Computed values

ludlockite As<sub>10</sub>Fe<sub>4</sub>O<sub>22</sub>Pb, biaxially strained by -1% in the (001) plane; r²SCAN+rVV10 (remark: not the ground state); minimum optical phonon frequency ω<sub>min</sub> at the Γ point (imaginary modes negative) 37.34 cm-1
Pb4SSe2Te (space group P4/mmm); PBEsol; minimum optical phonon frequency ω<sub>min</sub> at the Γ point (imaginary modes negative) -47.04 cm-1
Se<sub>5</sub>SnZn<sub>4</sub> (space group Imm2); MACE-MPA-0 (machine-learned potential); minimum optical phonon frequency ω<sub>min</sub> at the Γ point (imaginary modes negative) 23.91 cm-1
GeSi<sub>2</sub>Sn (space group Cc), uniaxially strained by +1% along [001]; HSE06; minimum optical phonon frequency ω<sub>min</sub> at the Γ point (imaginary modes negative) 80.38 cm-1
HgMgS<sub>3</sub>Zn (space group Pmm2); r2SCAN; minimum optical phonon frequency ω<sub>min</sub> at the Γ point (imaginary modes negative) 23.06 cm-1; mean phonon thermal conductivity κ<sub>ph</sub> at a temperature of 300 K 2.547 W m⁻¹ K⁻¹; average lattice thermal conductivity of the isotopically pure crystal at room temperature 2.625 W m⁻¹ K⁻¹
Co<sub>2</sub>IrSi<sub>3</sub> (space group P4/mmm); r2SCAN; minimum optical phonon frequency ω<sub>min</sub> at the Γ point (imaginary modes negative) 81.55 cm-1
InAl5As3Bi3 (space group P3m1); PBEsol; minimum optical phonon frequency ω<sub>min</sub> at the Γ point (imaginary modes negative) 24.82 cm-1
AlIn<sub>4</sub>P<sub>2</sub>Sb<sub>3</sub> (space group Cm); PBEsol; minimum optical phonon frequency ω<sub>min</sub> at the Γ point (imaginary modes negative) 37.21 cm-1